Calculated properties

- LiLa2FeO6 (R-3), V substituting for Fe, 1 in 4: r2SCAN+rVV10 (remark: not the ground state) calculated largest gap near E_F 1.287 eV, calculated HOMO-LUMO gap 1.287 eV